compound; space group; theory; remark; magnetic moment per formula unit [μB]
Ti₂TaSn; Cmcm, orthorhombic; DFT (r2SCAN); -; 0.00
CoPd₅; Cmmm, orthorhombic; DFT (r2SCAN); -; 3.98
SrReF6; R-3; LDA+SOC; other calculations of this phase find no net moment; 2.81
Al₅As₃Se₃; Pmm2, orthorhombic; r²SCAN+rVV10; -; 0.00
Fe₃Co₂Ni₂; R3m, rhombohedral; DFT (LDA); another spin order may be lower; 11.82
YPu₂F₁₁; Ibam, orthorhombic; r²SCAN+U; -; 0.00
Rh₂WO₆; P4₂/mnm, tetragonal; DFT (r2SCAN); -; 0.00
ScMn₂Ga₄; I4/mmm, tetragonal; DFT-PBEsol; other calculations of this phase find no net moment; 3.49
Cu₂MnGaSe₄; I-42m, tetragonal; DFT (r2SCAN); -; 4.0
YTiSb; I4/mmm, tetragonal; DFT-PBE; -; 0.00
Ba3CaMg5Bi6; Cm; DFT (r2SCAN); -; 0.00
La6Mg5Be7P6N24; P1; hybrid DFT (HSE06); -; 0.00
LaIn₂; Imma, orthorhombic; DFT (r2SCAN); -; 0.38
EuMg₂Sb₂; P-3m1, trigonal; B3LYP; in its own antiferromagnetic order; 0.00
ZnBeP₂ON₄; Cmc2₁, orthorhombic; DFT (r2SCAN); -; 0.00
Al3BC3; P-3c1; DFT (r2SCAN); -; 0.00
B2 MnRh; -; BEEF-vdW; other calculations of this phase find no net moment; 4.14
Li₂CaVF₈; I-4, tetragonal; PBE+U; another spin order may be lower; 1.00
alpha-manganese(II) molybdate; -; r²SCAN+U+rVV10; -; 0.00
HgFeCl2; C2/m; r²SCAN+U+rVV10; -; 0.00
MnAu2; I4/mmm; DFT (r2SCAN); -; 4.18
Tl2UO6; P321; r²SCAN+rVV10; -; 0.00
Sr₈Ti₇O₂₀(O₂)₂; Aea2, orthorhombic; r²SCAN+U; -; 0.00
Ni₅B₃; Cmcm, orthorhombic; DFT (r2SCAN); -; 0.00
Sr2Mn3CuO6; Fmmm; DFT (r2SCAN); another spin order may be lower; 10.00
GaOF; P41212; hybrid DFT (HSE06); -; 0.00
CoUO₃; Pnma, orthorhombic; r²SCAN+U; -; 0.00
IrTeCl; P3m1, trigonal; r²SCAN+D4; -; 0.00
BiRhO3; R3c; DFT (r2SCAN); -; 0.00
TmLuO₂(O₂); P2₁/m, monoclinic; r²SCAN+rVV10; 4f moments left out; 0.00
lacunar spinel GeV₄S₈; -; HSEsol; the magnetic order is undecided; 0.00
Ba₂LaInSe₅; Cmc2₁, orthorhombic; DFT (r2SCAN); -; 0.00